First-principles data

Au4 Ba2 Bi3 In1 (space group P4̄m2); r2SCAN+rVV10; quadrupole coupling size (In) 142 MHz; highest NQR line (In) 23.6 MHz
Pd2Pt3Cu2 (space group C2/m); r2SCAN; energy of formation -0.06 eV per atom
Pa1 Se6 Tl2 U2 (space group C2/m); r2SCAN+rVV10; field gradient Vzz (Tl) -4.35 ×10²¹ V/m²; field gradient's asymmetry (Tl) 0.13
Ge1 Ir1 P1 (space group Pmn2₁); PET-OMat-S (machine-learned potential); volume 16.3 Å³ per atom
Ba1 Ge2 Ni1(112̄0) surface (space group R3̄m), t_film = 8.1 Å; HSEsol+SOC; work function 3.19 eV
Cs2 Pr2 Te6 Th1 (space group C2/m); r2SCAN+rVV10; electron density of states mass 1.4 m_e; effective density of conduction states at 300 K 4e+19 per cm³; distance to the next conduction band 0.15 eV; hole mass 0.79 m_e; hole density of states mass 1.8 m_e; effective density of valence states at 300 K 5.9e+19 per cm³
Zr(C₂O₄)(OH)₂(110) surface (space group C2/c), O-terminated, with CH beneath, from the bulk band edges; r2SCAN; surface ionization energy 6.25 eV
Be3 Co1 (space group I4/mmm); r2SCAN; states at the Fermi level 0.095 per eV per atom